Computed values

MgHfZr intermetallic (space group No. 129); r2SCAN meta-GGA; states at the Fermi level: 0.89 per eV per atom
SrRh6Sn6 (space group Immm); r2SCAN meta-GGA; states at the Fermi level: 0.30 per eV per atom
Au2ZnSn (space group Pmmn); r2SCAN meta-GGA; states at the Fermi level: 0.32 per eV per atom
La2MgRh5B2 (lanthanum magnesium rhodium boride) (space group No. 127); r2SCAN meta-GGA; states at the Fermi level: 0.34 per eV per atom